Compound & Space group & Functional & Lowest optical phonon at the zone centre (negative if imaginary) [cm⁻¹] \\
\hline
Ag$_{5}$In & #189 & PET-OMAD-S (machine-learned potential) & 73.12 \\